First-principles data

SnCdK$_{2}$Te$_{4}$ (I-42m, tetragonal) by r2SCAN+rVV10 -> volume of the conventional unit cell (16 atoms) 543.7 Å³
ZnAu$_{2}$AgBa (I-4m2, tetragonal) by r2SCAN -> volume of the conventional unit cell 237.3 Å³, number of formula units Z 2
TiZrMg$_{4}$O$_{8}$ (P-1, triclinic) by MACE-MPA-0 (machine-learned potential) -> volume of the conventional unit cell 178.9 Å³, number of formula units Z 1
SnGeO4 (P321) by r2SCAN -> volume of the conventional unit cell 245.9 Å³, number of formula units Z 2, volume per atom 20.49 Å³
AlB$_{5}$N$_{4}$P$_{2}$ (Cm, monoclinic) by LDA -> volume of the conventional unit cell (24 atoms) 260.6 Å³
Sn$_{7}$Zn$_{4}$Mg$_{4}$As$_{16}$ (P-4, tetragonal) by r2SCAN+rVV10 -> volume of the conventional unit cell 799.8 Å³, number of atoms in the cell 31
PdYP (P6$_{3}$/mmc, hexagonal) by vdW-DF3-opt2 -> volume of the conventional unit cell (6 atoms) 111.6 Å³
W$_{3}$MnCs$_{2}$O$_{12}$ (R-3m, rhombohedral) by PBE+U -> volume of the conventional unit cell (hexagonal axes) 827.8 Å³, number of formula units Z 3
SnHf$_{2}$Se$_{4}$Te$_{2}$ (P3m1, trigonal) by rVV10 -> volume of the conventional unit cell 255.2 Å³, number of formula units Z 1
Al$_{7}$ZnLa$_{2}$ (P-4m2, tetragonal) by r2SCAN -> volume of the conventional unit cell 209.4 Å³, number of atoms in the cell 10
InBNAs (R3m) by PET-OMAD-S (machine-learned potential) -> volume of the conventional unit cell (hexagonal axes, Z = 3) 177.3 Å³
PbSnLa$_{2}$O$_{2}$ (P4mm, tetragonal) by r2SCAN+rVV10 -> volume of the conventional unit cell (6 atoms) 141.0 Å³
ordered Rb$_{0.5}$Li$_{0.5}$HCl$_{2}$ (I222, orthorhombic) by AM05 -> volume of the conventional unit cell (16 atoms) 389.2 Å³, volume per atom 24.33 Å³
AlTaTiC (P-3m1, trigonal) by r2SCAN -> volume of the conventional unit cell 112.6 Å³, number of formula units Z 2, volume per atom 14.07 Å³
Hf2CBi (P63/mmc) by r2SCAN -> volume of the conventional unit cell 145.1 Å³, number of formula units Z 2
Pt$_{5}$PdGe$_{3}$ (Amm2, orthorhombic) by LDA -> volume of the conventional unit cell (Z = 2) 266.4 Å³, volume per atom 14.80 Å³